Computed values

## La2Zr2O7 (space group Cmc2_1, orthorhombic), (100)-oriented surface, La2Zr2O7-terminated, with La2Zr2O7 beneath
r2SCAN results
surface energy: 1.14 J/m2

## SrNiIn4 (space group Cmcm, orthorhombic), (110)-oriented surface, no spin
r2SCAN results
surface energy: 0.82 J/m2

## V10Co (space group C2/m), (001) surface, 11.1 Å film
MEAM (force field) results
surface energy: 2.69 J/m2

## ThIr3Si2 (space group P6/mmm), (10-11) surface
r²SCAN+rVV10 results
surface energy: 2.10 J/m2

## NbNi2B2 (space group Pmmn), (112) surface
r2SCAN results
surface energy: 2.47 J/m2

## KMoPO5Cl (space group P4/nmm), (100) surface, 9.7 Å film
HSE06 results
surface energy: 0.45 J/m2

## PtHg (space group P4/n, tetragonal), (110)-oriented surface
r2SCAN results
surface energy: 0.80 J/m2

## Hf4Ru3Ir (space group I4/mmm, tetragonal), (100)-oriented surface, 11.4 Å film
LDA results
remark: doubtful: it includes the strain energy of another functional's geometry
surface energy: 2.34 J/m2

## Sr3Ag4In4 (space group Immm, orthorhombic), (121)-oriented surface, In-terminated, with Ag beneath
r2SCAN results
surface energy: 0.64 J/m2

## Sr3PbO4 (space group R3m, rhombohedral), (10-11)-oriented surface
r2SCAN results
surface energy: 0.58 J/m2

## orthorhombic YMnO3, (201)-oriented surface
r2SCAN results
remark: may be polar
surface energy: 1.35 J/m2

## Hf3Ga2Sb (space group Pbcm, orthorhombic), (100)-oriented surface, Sb-terminated, with Hf beneath
r2SCAN results
surface energy: 1.25 J/m2

## ErCd4 (space group Imma, orthorhombic), (121)-oriented surface
r2SCAN results
surface energy: 0.78 J/m2

## V6CoGa (space group Pm-3), (110) surface, ending in half a plane of V over 2 V and CoGa
r2SCAN results
surface energy: 2.98 J/m2

## Sc5Ta3B4C6 (space group P3m1, trigonal), (0001)-oriented surface
r2SCAN results
surface energy: 2.68 J/m2

## ordered Mg0.6Hg0.4Se (space group I-4m2, tetragonal), (101)-oriented surface
r²SCAN+rVV10 results
remark: may be polar
surface energy: 0.55 J/m2